| formula | symmetry | case | theory | result |
|---|---|---|---|---|
| monoclinic AuAsO4 | C2/c, monoclinic | at a temperature of 300 K | DFT (r2SCAN) | phononic part of the thermal conductivity 8.6 W/mK; monoisotopic lattice thermal conductivity 8.6 W/mK; phonon thermal conductivity κph in grains of size 100 nm 5.4 W/mK; lattice component of thermal diffusivity 4.4 mm²/s; constant-volume heat capacity 1.94 MJ/(m³ K); specific-heat-weighted anharmonic phonon linewidth in percent of frequency 1.5 |
| rhombohedral YZnPO | R-3m, rhombohedral | at a temperature of 600 K | DFT (r2SCAN) | phononic part of the thermal conductivity 4.0 W/mK; monoisotopic lattice thermal conductivity 4.1 W/mK; phonon thermal conductivity κph in grains of size 100 nm 2.8 W/mK; lattice component of thermal diffusivity 1.7 mm²/s; constant-volume heat capacity 2.43 MJ/(m³ K); specific-heat-weighted anharmonic phonon linewidth in percent of frequency 4.5 |
| monoclinic Ba2BiCmO6 | P21/c, monoclinic | at a temperature of 300 K | DFT (r2SCAN) | a-axis lattice thermal conductivity 1.7 W/mK; κ_lat (b axis) 1.7 W/mK; LTC along the c-axis 1.4 W/mK |
| orthorhombic Cu3PSe2S2 | Pmn21, orthorhombic | at a temperature of 300 K | DFT (r2SCAN) | phononic part of the thermal conductivity 2.6 W/mK; monoisotopic lattice thermal conductivity 2.6 W/mK; phonon thermal conductivity κph in grains of size 100 nm 1.4 W/mK; lattice component of thermal diffusivity 1.3 mm²/s; constant-volume heat capacity 2.02 MJ/(m³ K); specific-heat-weighted anharmonic phonon linewidth in percent of frequency 3.5 |
| trigonal K2Mg2Si2O7 | P-31m, trigonal | at a temperature of 600 K | DFT (r2SCAN) | a-axis lattice thermal conductivity 3.2 W/mK; κ_lat (b axis) 3.2 W/mK; LTC along the c-axis 4.9 W/mK |
| LaGaOS2 | Pbcm | at 300 K | DFT (r2SCAN) | a-axis lattice thermal conductivity 2.3 W/mK; κ_lat (b axis) 2.5 W/mK; LTC along the c-axis 3.0 W/mK |
| tetragonal Li2BaSiS4 | I-42m, tetragonal | at a temperature of 300 K | DFT (r2SCAN) | phononic part of the thermal conductivity 3.2 W/mK; monoisotopic lattice thermal conductivity 3.2 W/mK; phonon thermal conductivity κph in grains of size 100 nm 2.1 W/mK; lattice component of thermal diffusivity 1.9 mm²/s; constant-volume heat capacity 1.64 MJ/(m³ K); specific-heat-weighted anharmonic phonon linewidth in percent of frequency 2.6 |
| SrCaY4S8 | R3m | at 300 K | r²SCAN+rVV10 | a-axis lattice thermal conductivity 4.0 W/mK; κ_lat (b axis) 4.0 W/mK; LTC along the c-axis 4.2 W/mK |
| tetragonal KNiPS4 | P42/mnm, tetragonal | at a temperature of 300 K | r²SCAN+rVV10 | a-axis lattice thermal conductivity 1.7 W/mK; κ_lat (b axis) 1.7 W/mK; LTC along the c-axis 0.46 W/mK |
| GdPS | Pnma | at 600 K | DFT (r2SCAN) | a-axis lattice thermal conductivity 3.4 W/mK; κ_lat (b axis) 4.3 W/mK; LTC along the c-axis 1.7 W/mK |
| SrMnO3 | C2221 | at 300 K | r²SCAN+U | a-axis lattice thermal conductivity 3.1 W/mK; κ_lat (b axis) 3.3 W/mK; LTC along the c-axis 3.5 W/mK |
| orthorhombic AgScHfS4 | Imma, orthorhombic | at a temperature of 600 K | DFT (r2SCAN) | phononic part of the thermal conductivity 1.4 W/mK; monoisotopic lattice thermal conductivity 1.4 W/mK; phonon thermal conductivity κph in grains of size 100 nm 1.1 W/mK; lattice component of thermal diffusivity 0.73 mm²/s; constant-volume heat capacity 1.85 MJ/(m³ K); specific-heat-weighted anharmonic phonon linewidth in percent of frequency 5.5 |
| monoclinic Mg5NiO6 | C2/m, monoclinic | at a temperature of 300 K | r²SCAN+U | a-axis lattice thermal conductivity 28 W/mK; κ_lat (b axis) 26 W/mK; LTC along the c-axis 27 W/mK |
| 6H-A phase of Ba3NiSb2O9 | - | at a temperature of 600 K | r²SCAN+U | a-axis lattice thermal conductivity 1.4 W/mK; κ_lat (b axis) 1.4 W/mK; LTC along the c-axis 1.4 W/mK |
| La2Zr2O5Se2 | I4/mmm | at 600 K | DFT (r2SCAN) | a-axis lattice thermal conductivity 4.3 W/mK; κ_lat (b axis) 4.3 W/mK; LTC along the c-axis 1.6 W/mK |
| CsRbAuSb | P21/m | at 300 K | r²SCAN+rVV10 | a-axis lattice thermal conductivity 0.46 W/mK; κ_lat (b axis) 0.41 W/mK; LTC along the c-axis 0.50 W/mK |